* alpha-tin, -2.4% [110] uniaxial strain: PET-OMAD-S (machine-learned potential) energy relative to the unstrained cell 3.395 meV/atom, uniaxial stress, positive in tension -1.278 GPa
* Ga4AlP4As (space group Imm2), ε_biax = +1.6% in the (001) plane, all other strains zero: PET-OMat-S (machine-learned potential) energy relative to the unstrained cell 5.563 meV/atom, mean in-plane stress, positive in tension 2.507 GPa
* ordered In0.8Al0.2Sb (space group Imm2), strained +3.38% in shear between [100] and [001]: PET-OMAD-S (machine-learned potential) energy relative to the unstrained cell 3.355 meV/atom, shear stress 0.943 GPa
* CsCl-type AgCd, +2.4% [111] uniaxial strain: DFT-r2SCAN (remark: doubtful) energy relative to the unstrained cell 2.594 meV/atom
* GeSiO4 (space group I-4), +2.25% biaxial strain in the (001) plane, other dimensions held: rigid-ion Morse (force field) (remark: doubtful) energy relative to the unstrained cell 15.07 meV/atom, mean in-plane stress, positive in tension 5.409 GPa
* antifluorite lithium selenide (space group Fm-3m), (111)-plane biaxial strain: +1%: MS2 energy relative to the unstrained cell 0.864 meV/atom, mean in-plane stress, positive in tension 0.841 GPa
* cubic zinc sulfide, -1.5% [001] uniaxial strain: Stillinger-Weber (force field) energy relative to the unstrained cell 0.749 meV/atom, uniaxial stress, positive in tension -0.808 GPa
* zinc-blende ZnSe, (001)-plane biaxial strain: +0.75%: PET-MAD-S 1.6 (machine-learned potential) energy relative to the unstrained cell 0.706 meV/atom, mean in-plane stress, positive in tension 0.626 GPa
* ScInAlN3 (space group P3m1), +3% uniaxial strain along [0001]: PET-OMat-S (machine-learned potential) energy relative to the unstrained cell 11.52 meV/atom, uniaxial stress, positive in tension 11.23 GPa
* wurtzite boron nitride, ε_biax = +2% in the (10-10) plane, all other strains zero: DFT-PBEsol energy relative to the unstrained cell 14.47 meV/atom, mean in-plane stress, positive in tension 19.40 GPa
* MoSi2-type OsAl2, (110)-plane biaxial strain: -1%: SevenNet-l3i5 (machine-learned potential) energy relative to the unstrained cell 2.753 meV/atom, mean in-plane stress, positive in tension -3.217 GPa
* ordered Si0.5Sn0.5 (space group P-6m2), (0001)-plane biaxial strain: +2.25%: DFT-r2SCAN energy relative to the unstrained cell 12.81 meV/atom, mean in-plane stress, positive in tension 3.236 GPa
* B3 zinc oxide, (111)-plane biaxial strain: +1%: DFT (LDA) energy relative to the unstrained cell 1.826 meV/atom, mean in-plane stress, positive in tension 2.529 GPa
* zinc-blende InP (space group F-43m), +0.75% biaxial strain in the (111) plane: Vashishta (force field) energy relative to the unstrained cell 1.154 meV/atom, mean in-plane stress, positive in tension 0.965 GPa
* AlB2P2As (space group I-4m2), +1.5% strain along the [001] axis, no transverse cell relaxation: DFT-PBEsol energy relative to the unstrained cell 2.538 meV/atom, uniaxial stress, positive in tension 3.652 GPa
* ordered Si0.5Ge0.25Sn0.25 (space group P-4m2), ε_biax = -1.5% in the (001) plane, all other strains zero: PET-OMat-S (machine-learned potential) energy relative to the unstrained cell 5.114 meV/atom, mean in-plane stress, positive in tension -2.261 GPa